crystal & symmetry & functional & result \\
\hline
Cs2SrPuO4 & P2/m & r2SCAN+U & electrons per atom (filled shells, Cs 5p) 5.9; band centre from the valence band top (filled shells, Cs 5p) -8.98 eV; electrons per atom (filled shells, Pu 6d) 1.5; band centre from the valence band top (filled shells, Pu 6d) -2.72 eV; electrons per atom (filled shells, Pu 5f) 4.8; band centre from the valence band top (filled shells, Pu 5f) -1.02 eV \\
Sc6Co2Si & Immm & r²SCAN & electrons per atom (filled shells, Sc 3d) 1.9; band centre from the Fermi level (filled shells, Sc 3d) -1.54 eV; electrons per atom (filled shells, Co 3d) 8.0; band centre from the Fermi level (filled shells, Co 3d) -1.80 eV; electrons per atom (filled shells, Si 3p) 3.4; band centre from the Fermi level (filled shells, Si 3p) -2.63 eV \\
thallium cadmium oxide (TlCd$_{3}$O$_{4}$) & Pmn2$_{1}$ & r²SCAN & electrons per atom (filled shells, O 2p) 5.2; band centre from the Fermi level (filled shells, O 2p) -3.95 eV \\
Ca-La-Ga compound CaLaGa$_{4}$ & Immm & r²SCAN & electrons per atom (filled shells, La 5d) 2.0; band centre from the Fermi level (filled shells, La 5d) -2.06 eV; electrons per atom (filled shells, La 4f) 0.1; band centre from the Fermi level (filled shells, La 4f) -1.44 eV; electrons per atom (filled shells, Ga 4s) 1.0; band centre from the Fermi level (filled shells, Ga 4s) -6.74 eV \\
tetragonal NdCu9Sn4 & I4/mcm & r²SCAN & electrons per atom (filled shells, Sn 5p) 3.3; band centre from the Fermi level (filled shells, Sn 5p) -3.92 eV \\
hafnium titanium tin oxide (HfTiSnO$_{6}$) & P4$_{2}$nm & r²SCAN & electrons per atom (filled shells, Hf 5d) 1.6; band centre from the valence band top (filled shells, Hf 5d) -3.49 eV; electrons per atom (filled shells, Ti 3d) 1.9; band centre from the valence band top (filled shells, Ti 3d) -3.43 eV; electrons per atom (filled shells, Sn 5s) 0.6; band centre from the valence band top (filled shells, Sn 5s) -6.72 eV \\
CaPdZn2 & Pnma & r²SCAN & electrons per atom (filled shells, Pd 4d) 9.6; band centre from the Fermi level (filled shells, Pd 4d) -3.39 eV; electrons per atom (filled shells, Zn 3d) 10; band centre from the Fermi level (filled shells, Zn 3d) -7.37 eV \\
Zr-Ru-Al compound Zr$_{4}$Ru$_{5}$Al & P4/mmm & r²SCAN & electrons per atom (filled shells, Zr 4d) 2.9; band centre from the Fermi level (filled shells, Zr 4d) -2.80 eV; electrons per atom (filled shells, Ru 4d) 7.4; band centre from the Fermi level (filled shells, Ru 4d) -2.52 eV; electrons per atom (filled shells, Al 3p) 2.0; band centre from the Fermi level (filled shells, Al 3p) -3.48 eV \\
Fe-Ni compound Fe$_{3}$Ni$_{8}$ & C2/m & r²SCAN & electrons per atom (filled shells, Fe 3d) 6.6; band centre from the Fermi level (filled shells, Fe 3d) -3.43 eV; electrons per atom (filled shells, Ni 3d) 8.8; band centre from the Fermi level (filled shells, Ni 3d) -2.31 eV \\
Cu$_{4}$VCl$_{6}$F & Cm & r2SCAN+U & electrons per atom (filled shells, Cu 3d) 9.7; band centre from the Fermi level (filled shells, Cu 3d) -0.97 eV; electrons per atom (filled shells, V 3d) 3.5; band centre from the Fermi level (filled shells, V 3d) -1.63 eV; electrons per atom (filled shells, Cl 3p) 5.6; band centre from the Fermi level (filled shells, Cl 3p) -4.39 eV \\
NaAg2Cd4 & I4/mmm & r²SCAN & electrons per atom (filled shells, Ag 4d) 9.9; band centre from the Fermi level (filled shells, Ag 4d) -5.02 eV; electrons per atom (filled shells, Cd 4d) 10; band centre from the Fermi level (filled shells, Cd 4d) -9.34 eV \\
C$_{13}$H$_{14}$N$_{2}$O$_{5}$S & P$\bar{1}$ & r2SCAN+rVV10 & electrons per atom (filled shells, C 2p) 2.6; band centre from the valence band top (filled shells, C 2p) -5.52 eV; electrons per atom (filled shells, H 1s) 0.6; band centre from the valence band top (filled shells, H 1s) -6.19 eV; electrons per atom (filled shells, O 2p) 4.6; band centre from the valence band top (filled shells, O 2p) -4.51 eV \\